Simulation summary

Compound; Symmetry; System; Functional; Work function [eV]
ZrTe4; P4/mcc; (110) face; r2SCAN+rVV10; 4.60
Ca2Sb; I4/mmm; (103) surface, ending in half a plane of Ca over Ca and Sb; r2SCAN+rVV10; 2.15
Sc3Rh4Zn; R-3m; (10-11) face, top layer Rh, then Sc, Rh, Sc, Rh and Sc; r2SCAN meta-GGA; 3.66
Al2Ti5N3; R-3m; (0001) face, top layer Ti, then N and Ti; r2SCAN meta-GGA; 4.77
gamma-TiCu; -; (001) face; r2SCAN meta-GGA; 4.50
NiPd2Ag; P4/mmm; (111) face; r2SCAN meta-GGA; 4.68
ZrMn4Al8; I4/mmm; (110) face, top layer 2 Al, then 2 Al and ZrMn2; r2SCAN meta-GGA; 4.46
Ba2Ru3O9; I23; (111) surface, ending in 3 O over Ru3O6; r2SCAN meta-GGA; 4.82
Nb4CuSi; P4/mcc; (001) face, top layer Si (out of CuSi), then 4 Nb; r2SCAN meta-GGA; 4.45
HfZnGe2; P4/nmm; (112) face; r2SCAN meta-GGA; 4.47
TlCu4TeSe2; P4/mmm; (001) face; r2SCAN meta-GGA; 3.52
Mg7Tl5; Cmmm; (312) face; r2SCAN meta-GGA; 3.78
Rh3InBi2; P-6c2; (0001) face; r2SCAN+rVV10; 4.24
Mn3Pd7; C2/m; (001) face, top layer Mn, then Pd and Pd; r2SCAN meta-GGA; 4.23
Sc5Co; Cmcm; (041) surface; r2SCAN meta-GGA; 3.46
Ta5NbMo6; Immm; (001) face, 20.3 Å film; HSE06 hybrid DFT; 4.71
TiV3N4; Pm-3m; (210) face, top layer V2N2, then TiVN2; r2SCAN meta-GGA; 3.57
CaCu2Si2; I4/mmm; (101) surface, ending in half a plane of Ca over Cu; r2SCAN meta-GGA; 2.72
Ca2W2N5; C2/m; (001) face, 17.1 Å film; r2SCAN meta-GGA; 2.77
Ca5InAl2; I4/mcm; (001) face, top layer a half-occupied layer of In, then 2 Ca; r2SCAN meta-GGA; 3.19
CrMnAs; P4/nmm; (101) surface, ending in Mn over Cr; r2SCAN meta-GGA; 4.48
DyNiB4; Pbam; (211) face, no spin; r2SCAN meta-GGA; 3.94
MoSi2-type Ti2Zn; I4/mmm; (001) face, top layer Zn, then Ti; r2SCAN meta-GGA; 3.86
V4Mo; R-3m; (0001) surface, 13.0 Å film; HSE06 hybrid DFT; 3.87
Zr4In2N; I4_1/amd; (001) face, 13.8 Å film; r2SCAN+D3(BJ)-ATM+SOC; 3.89
Hf3Ir2CuAl3; P-62m; (10-10) face, 12.4 Å film; DFT-LDA; 4.00
PtPdSi2; P2_1/m; (010) face, 5.3 Å film; r2SCAN meta-GGA; 4.77
SrFeCoGe2; I-4m2; (101) face, top layer Ge, then Co; r2SCAN meta-GGA; 4.53
Y3Ag2Au; P4/mmm; (001) surface, ending in Y over Ag; r2SCAN meta-GGA; 3.34
ZrTi2Al4; I4/mmm; (110) surface, ending in ZrAl2 over Al; r2SCAN meta-GGA; 4.21
La3ZnN; R-3c; (10-11) face, top layer N, then La; r2SCAN+rVV10; 2.93
Y5In3; P6_3/mcm; (10-10) face, top layer YIn, then Y; r2SCAN meta-GGA; 3.48